Simulation summary

Within r2SCAN+rVV10, EuIn₁₆HfAs₆Se₃₆ in P1 is found to have a unit cell volume (60 atoms) of 1648 Å³.
Within PBE+U, Eu₆Zn₂₃Si in Fm-3m is found to have a unit cell volume of 2347 Å³ and a number of formula units Z of 4.